First-principles data

V_Ge⁰ (site 2 of 3) in BaSi2-type SrGe2 (simulation box of 24 atoms) was studied in r2SCAN+D3(BJ)-ATM, where its net spin moment of the cell equals 2 μB and its largest spin moment on one atom equals 0.167 μB.
Br_S (8-fold site) in hexagonal Rb6HgS4 in P6_3mc (1 of 16 replaced) was studied in LDA (remark: doubtful), where its net spin moment of the cell equals 0.012 μB and its largest spin moment on one atom equals 0.001 μB.